First-principles data

Cr2Se3S (space group P3m1) by HSE -> electronic permittivity 27.5, refractive index 5.24, birefringence 3.408, reflectance below the gap 0.462, electronic polarisability 25.1 Å³ per formula unit
CsNaTeCl6 (space group P312) by r2SCAN+rVV10 shifted to the HSE06 gap -> onset of direct absorption at 1 per μm 3.99 eV, calculated onset above band gap 0.07 eV, onset of direct absorption at 10 per μm 4.01 eV, direct absorption at 589 nm 0.00 per μm, efficiency of an ideal solar cell 0.5 μm thick by direct absorption 0.0 %
PdGa5/AlN(10-10) by r2SCAN with HSE06 band edges (remark: this method failed its lab check) -> electron barrier 2.81 eV, hole barrier 2.80 eV
RhGaAl4 (space group I41/amd) by r²SCAN -> calculated band gap 0.00 eV
Zr6AgIn (space group Pm-3) by r²SCAN -> unscreened plasma energy of free electrons 3.24 eV, lowest plasmon 15.47 eV, plasmonic quality −ε1/ε2 at 633 nm 0.74, sunlight absorbed by an opaque piece 32 %, daylight through a 10 nm film 23 %, mean interband ε2 from 800 to 2500 nm 61
NaCrGeS3 (space group P2_1/m) by r2SCAN+rVV10 shifted to the HSE06 gap -> refractive index at 589 nm (at 27° from a) 2.75, refractive index at 589 nm (at 13° from c) 3.49, refractive index at 589 nm (along b) 3.53
HgZn4BeTe6 (space group P-42_1m) by r2SCAN+rVV10 -> magnetic moment 0.00 μB per atom
HgCdSTe (space group R3m) by DFT-LDA -> formation energy -0.31 eV per atom
Ba2BiMnO6 (space group Fm-3m) by r2SCAN+U -> formation energy -2.26 eV per atom
LaRhIrGa2 (space group I-4m2) by r²SCAN -> field gradient Vzz (Ga) -2.68 ×10²¹ V/m², field gradient's asymmetry (Ga) 0.53, quadrupole coupling size (Ga) 11.1 MHz, highest NQR line (Ga) 5.80 MHz
Sc3AsSe (space group P2_1/m) by r²SCAN -> bulk modulus 78 GPa
Ca3CdO4 (space group Cmmm) by SG4 -> volume 13.5 Å³ per atom
La2AuAl3 (space group Fmmm) by r²SCAN -> reflectance (450 nm) 48 %, reflectance (550 nm) 50 %, reflectance (633 nm) 50 %, reflectance (650 nm) 50 %
Rb2MgHf2O6 (space group R-3) by HSE -> calculated least direct gap 5.67 eV, calculated band gap with spin-orbit coupling 5.61 eV, calculated least direct gap with spin-orbit coupling 5.61 eV
NiTaO4 (space group P2/c) by r2SCAN+U -> mean phonon frequency 378 cm-1, Debye temperature of the mean phonon frequency 726 K, widest phonon gap 42 cm-1, zero point energy 70.4 meV/atom, isochoric specific heat at 298 K 0.368 J/(g K)
Fr2PdF6 (space group Fm-3m) by GGA-PBEsol -> hole mass (harmonic mean over directions) 3.465 m_e, shear modulus (Hill average) 6.66 GPa, Young's modulus (Hill average) 17.72 GPa, elastic constant C11 26.02 GPa, elastic constant C12 12.99 GPa
YIr on CdSe(10-10) by r²SCAN -> interface energy -0.72 J/m²
Cu2HgSnTe3Se (space group Cm) by HSE06 with spin–orbit coupling -> electron mass in the lightest direction 0.14 m_e, electron mass in the heaviest direction 0.21 m_e, electron density of states mass 0.16 m_e, effective density of conduction states at 300 K 1.6e+18 per cm³, hole mass 0.40 m_e, hole mass in the lightest direction 0.27 m_e
AgAl3As2Te2 (space group P-4m2) by HSE06 with spin-orbit coupling where it matters, at 300 K -> density-of-states mass of the holes in HSE06 1.15 mₑ
VMnAl2 (space group F-43m) by optB86b-vdW (remark: without LO-TO splitting) -> highest zone-center phonon 415 cm⁻¹
C18H12Cl2N2O (space group P-1) by r2SCAN+rVV10 -> formation energy -0.02 eV per atom
Sc2FeAg (space group P4/mmm) by r²SCAN -> site moments (Sc) -0.33 μB, site moments (Fe) 2.23 μB
Ba5PtSe4 (space group I4/mmm) by HSE -> calculated band gap 1.88 eV
LaBi2Cu2O4Se2 (space group I4/mmm) by r2SCAN+rVV10 -> electrons per atom (filled shells, Bi 6p) 1.5, band centre from the Fermi level (filled shells, Bi 6p) -4.50 eV, electrons per atom (filled shells, Cu 3d) 9.7, band centre from the Fermi level (filled shells, Cu 3d) -2.34 eV, electrons per atom (filled shells, O 2p) 4.9, band centre from the Fermi level (filled shells, O 2p) -3.28 eV